{"compound": "YMg2Au4In", "space_group": "R-3m", "method": "r²SCAN", "bulk modulus [GPa]": 82}